Simulation summary

| Compound | Symmetry | Case | Theory | Remark | Result |
|---|---|---|---|---|---|
| Cs2LiCo(CN)6 | Fm-3m, cubic | - | r2SCAN | - | occupation n_2p per N atom 3.6; VBM-referenced center of mass of the occupied N 2p partial DOS -1.97 eV |
| hexagonal MoTe2(0001) covered by tetragonal Sm2O2Te(101) | - | - | r2SCAN+rVV10 with HSE06 band edges | 4f levels left out | band offset VBM(Sm2O2Te) − VBM(MoTe2) 0.711 eV; band offset CBM(Sm2O2Te) − CBM(MoTe2) 1.53 eV |
| KEu(NH2)4 | C2/c, monoclinic | - | r2SCAN | - | calculated energy band gap 0.43 eV |
| NiSeCl | Pmmn, orthorhombic | - | r2SCAN+rVV10 | - | dNN(Ni–Cl) 2.26 angstrom; dNN(Ni–Se) 2.33 angstrom |
| Ba4AsBiO | I4mm, tetragonal | - | PBEsol | - | compression modulus 36 GPa |
| Pt3ZnB | C2/m | - | r2SCAN | - | density of states at the Fermi energy 0.29 per eV per atom |
| orcelite (Ni5As2) | - | - | r2SCAN | - | mean Ni Bader volume 10.6 Å³; mean As Bader volume 14.3 Å³ |
| Ba3In4Ge4 | Immm, orthorhombic | - | r2SCAN | - | unscreened Drude ħω_p 3.41 eV; lowest bare plasma energy over all polarisations 2.99 eV; lowest bulk plasmon energy 10.82 eV; Q_LSP (−ε′/ε″) at 633 nm 0.11; solar absorptance of an opaque sample 41 %; T_vis of a 10 nm film 21 % |
| AcFe3(BO3)4 | R32, rhombohedral | - | r2SCAN+U | - | occupation n_2p per B atom 1.0; VBM-referenced center of mass of the occupied B 2p partial DOS -4.75 eV; occupation n_2p per O atom 5.0; VBM-referenced center of mass of the occupied O 2p partial DOS -3.16 eV |
| ordered Hf0.5Zr0.5O2 | Pc, monoclinic | Y incorporated on the Zr sublattice, long-range-ordered alloy | PBE0 | - | (0/1-) thermodynamic transition level above the valence band edge 0.96 eV |
| AlS2 | P-1, triclinic | constrained to the GaS2 lattice | BEEF-vdW | - | compression modulus 15 GPa |
| AlAsS3 | C2/m, monoclinic | - | r2SCAN+rVV10 | - | occupation n_3p per Al atom 1.7; occupation n_4s per As atom 1.8; VBM-referenced center of mass of the occupied As 4s partial DOS -10.62 eV; occupation n_4p per As atom 2.8; occupation n_3p per S atom 4.5; VBM-referenced center of mass of the occupied S 3p partial DOS -2.65 eV |
| ordered KI0.25Br0.75 | Cmmm, orthorhombic | - | r2SCAN+rVV10 | - | effective mass of electrons 0.38 m_0 |
| CrRu3 | P63/mmc, hexagonal | - | r2SCAN | - | interband imaginary permittivity ε″ at 3 eV 36; interband imaginary permittivity ε″ at 5 eV 8.6 |
| La3ZnAlS7 | P63, hexagonal | - | r2SCAN | - | energy above the convex hull 7 meV per atom; crystal binding energy relative to isolated atoms 5.15 eV/atom; crystal density 4.35 g/cm^3 |
| Sr2CaAl2As4 | C2/m | holes | r2SCAN + SOC | The undoped crystal's own electrons and holes change the coefficient by 10 μV/K or more up to 10¹⁸ per cm³ at 600 K and up to 10¹⁹ at 900 K, and the second set's often at heavier doping and lower temperature too. Those values, of which some even have their sign reversed, hang on the gap, and on giving electrons and holes the same relaxation time. r2SCAN usually makes a gap too narrow. HSE06 gives these bands a gap of 0.78 eV | 900 K Seebeck coefficient when doped to 1e+18 carriers per cubic centimeter -68 uV/K; 900 K Seebeck coefficient when doped to 1e+19 carriers per cubic centimeter 325 uV/K; 900 K Seebeck coefficient when doped to 1e+20 carriers per cubic centimeter 270 uV/K; 900 K Seebeck coefficient when doped to 1e+21 carriers per cubic centimeter 101 uV/K |